{"compound": "InGa3As4", "space_group": "P-43m", "system": "holes", "method": "HSE06 with spin–orbit coupling", "Seebeck coefficient at 600 K and a carrier concentration of 1e+18 cm⁻³ [μV K⁻¹]": 549, "Seebeck coefficient at 600 K and a carrier concentration of 1e+19 cm⁻³ [μV K⁻¹]": 353, "Seebeck coefficient at 600 K and a carrier concentration of 1e+20 cm⁻³ [μV K⁻¹]": 178, "Seebeck coefficient at 600 K and a carrier concentration of 1e+21 cm⁻³ [μV K⁻¹]": 69}
{"compound": "non-crystalline silicon-nitrogen (42.9 at.% Si and 57.1 at.% N)", "system": "Li_Si center", "method": "HSE", "remark": "this method failed its lab check in oxides; a learned potential made the glass", "standard deviation of the (-1/-2) charge transition level above the VBM across sites [eV]": 0.70, "standard deviation of the (-2/-3) charge transition level above the VBM across sites [eV]": 0.69, "standard deviation of the (-1/-3) charge transition level above the VBM across sites [eV]": 0.37}
{"compound": "MnPd₂Te₂", "space_group": "Ibam", "method": "r²SCAN", "heat of formation [eV atom⁻¹]": -0.3}
{"compound": "ordered SiTe₁.₅S₀.₅", "space_group": "C2", "method": "PET-OMAD-S (machine-learned potential)", "remark": "doubtful: it relaxed to a cell whose proportions differ from the given one's by over 8%", "heat of formation [eV atom⁻¹]": -0.1}
{"compound": "Cu2CdGeS4", "space_group": "I-42m", "system": "(100) surface, 8.2 Å film", "method": "SG4", "remark": "doubtful: it includes the strain energy of another functional's geometry", "specific surface energy [J m⁻²]": 0.8}
{"compound": "K₄CeTb₃S₈", "space_group": "R-3m", "method": "r²SCAN+rVV10", "volume per atom [Å³/atom]": 26}
{"compound": "MgCrO₄", "space_group": "Cmcm", "system": "300 K", "method": "r²SCAN", "wavenumber below which vibrational modes carry 50% of the heat current [cm^-1]": 100, "wavenumber below which vibrational modes carry 90% of the heat current [cm^-1]": 237}
{"compound": "Ni₃CuGa₂", "space_group": "P-3m1", "method": "r²SCAN", "volume per atom [Å³/atom]": 12}